Calculated properties

With SOGGA11, we obtain for hexagonal plutonium(III) oxide a largest spin moment on one atom of 4.938 μB. In the lab, it shows an ordered moment of 0.85 μB (β, hexagonal La2O3 type, for Pu).